Simulation summary

| crystal | symmetry | functional | remark | result |
|---|---|---|---|---|
| C8H12Cl2CuN6 | P21/c | r²SCAN+rVV10 | - | Cu 3d orbital occupancy per atom 9.3; copper 3d band centre (filled states only, valence band top at zero) -1.97 eV; C 2p orbital occupancy per atom 2.7; carbon 2p band centre (filled states only, valence band top at zero) -5.49 eV; N 2p orbital occupancy per atom 3.3; nitrogen 2p band centre (filled states only, valence band top at zero) -5.17 eV |
| AgCu | P4/mmm | r2SCAN | - | minimum optical phonon frequency ω_min at the Γ point (imaginary modes negative) 143.4 1/cm |
| NaLi2VS2Se2 | Cmm2 | r²SCAN+D3(BJ)-ATM | doubtful | hole effective mass mh* harmonically averaged over directions 2.662 mₑ |
| yttrium(III) telluride | Immm | a thermal average over PBEsol's bands (fitted to HSE06's) | - | n-type conductivity effective mass from HSE06 bands 0.306 mₑ |